Formula  Symmetry  System  Theory  Remark  Result
trigonal Ag$_3$La$_2$Mg  P-3m1  -  r²SCAN  -  bare Drude plasma energy 2.74 eV; smallest principal Drude plasma energy ħω_p 2.43 eV; position of the lowest plasmon resonance 10.67 eV; LSPR quality factor −ε′/ε″ (λ = 633 nm) 0.52; solar absorptance α$_s$ (opaque) 39 %; light transmittance τ$_v$ of a 10 nm layer 37 %
Y3MgZn4  R-3m  -  r²SCAN  -  E$_{form}$ -0.3 eV per atom
Sr6GaN5  P63/mcm  -  r2SCAN shifted to the HSE06 gap  -  ordinary refractive index at 589 nm 2.61; real part of the refractive index for E ∥ c at 589 nm 2.47
SrVO2(SeO3)F  Pbca  S on F's site, in the growth that favours it most  r2SCAN with HSE06 band edges  further charges may be stable  formation energy ΔE$_f$ with the Fermi level at the center of the bandgap 5.68 eV
PrIr2B2  Fddd  -  r²SCAN  -  second-order elastic constant C$_{44}$ 48.0 GPa; second-order elastic constant C$_{55}$ 105 GPa; second-order elastic constant C$_{66}$ 64.1 GPa
rhombohedral CdHfO$_3$  R-3  -  QSGW  -  calculated E$_g$ 5.5 eV
Pb4Zr2Sb2O13  Imm2  -  r2SCAN shifted to the HSE06 gap  -  calculated absorption edge offset above E$_g$ 1.06 eV; lowest photon energy with direct absorption coefficient α$_{dir}$ ≥ 10 μm⁻¹ 4.07 eV; coefficient of direct absorption for 589 nm light 0.00 per μm; ideal solar conversion efficiency of a 0.5 micron thick PV cell without phonon-assisted absorption 0.7 %
AlAs/Al$_x$Ga$_{1-x}$As (x = 0.0625) heterojunction, pseudomorphic on AlP$_{0.75}$Sb$_{0.25}$(001)  -  -  HSE06 + SOC  -  conduction band lineup (second layer measured from the first layer) -0.0157 eV; valence band lineup (first layer measured from the second layer) -0.553 eV; calculated E$_g$(first layer) 1.95 eV; calculated E$_g$(second layer) 1.38 eV